vdW-DF3-opt2 predicts that monoclinic LuS<sub>2</sub> (P2<sub>1</sub>/c) has a cell volume (12 atoms) of 225.0 Å³. SevenNet-0 (machine-learned potential) gives tetragonal PdTi (P4/mmm) a cell volume (2 atoms) of 31.53 Å³ and a volume per atom of 15.77 Å³. r2SCAN predicts that Ga3AlP4 (Cm) has a cell volume of 325.1 Å³, a number of atoms in the cell of 16 and a volume per atom of 20.32 Å³. PET-OMAD-S (machine-learned potential) predicts that rhombohedral Ti<sub>4</sub>TaV<sub>3</sub>C<sub>4</sub> (R3m) has a cell volume (hexagonal axes) of 438.7 Å³ and a number of formula units Z of 3. PBEsol predicts that orthorhombic Sc<sub>4</sub>Sb<sub>3</sub>S (Cmmm) has a cell volume of 361.4 Å³, a number of atoms in the cell of 16 and a volume per atom of 22.59 Å³. r2SCAN0+SOC gives monoclinic Rb<sub>2</sub>KInI<sub>2</sub>Br<sub>2</sub> (P2/m) a cell volume (8 atoms) of 346.2 Å³. r2SCAN gives tetragonal La<sub>2</sub>Hf<sub>2</sub>O<sub>5</sub>S<sub>2</sub> (I4/mmm) a cell volume (22 atoms) of 390.9 Å³. r2SCAN+rVV10 gives tetragonal Al<sub>2</sub>CS (I-42d) a cell volume of 242.4 Å³, a number of atoms in the cell of 16 and a volume per atom of 15.15 Å³. HSE06 gives wurtzite indium(III) nitride (P6<sub>3</sub>mc) a cell volume of 61.80 Å³, a number of formula units Z of 2 and a volume per atom of 15.45 Å³. Stillinger-Weber (force field) gives β-gallium(III) nitride a cell volume (Z = 4) of 91.87 Å³ and a volume per atom of 11.48 Å³. HSE06 gives trigonal Ga<sub>2</sub>Al<sub>4</sub>N<sub>3</sub>As<sub>3</sub> (P3m1) a cell volume of 194.2 Å³, a number of atoms in the cell of 12 and a volume per atom of 16.18 Å³. r2SCAN+rVV10 predicts that orthorhombic dipotassium pentaselenide (K<sub>2</sub>Se<sub>5</sub>) (Cmcm) has a cell volume of 784.8 Å³ and a number of atoms in the cell of 28. RPBE gives ThCr2Si2-type LaPd<sub>2</sub>As<sub>2</sub> a cell volume of 204.5 Å³ and a number of atoms in the cell of 10. HSE06 gives tetragonal Sr<sub>3</sub>Ga<sub>2</sub>O<sub>6</sub> (I4/mmm) a cell volume (Z = 2) of 298.8 Å³. r2SCAN+U predicts that KSr2Ni2O6 (C2/c) has a cell volume (44 atoms) of 562.8 Å³. PBEsol predicts that Mn3Sn (P4mm) has a cell volume of 55.24 Å³ and a number of formula units Z of 1.